Calculated properties

With r2SCAN meta-GGA, we obtain for CaIr2Zn2 (P4/nmm) a magnetic moment of 0.00 μB/formula unit. Calculations on MoPt5Si (P4/mmm) with r2SCAN meta-GGA yield a magnetic moment per formula unit of 1.7 μB.